DFT results

compound; symmetry; theory; elastic modulus C33 [GPa]; elastic modulus C44 [GPa]; ν_VRH
TiMo3N4; P63/mmc; hybrid DFT (HSE06); 878.9; 250.5; 0.293
Li2GaScO4; I-4; DFT (PBEsol); 127.4; 52.86; 0.323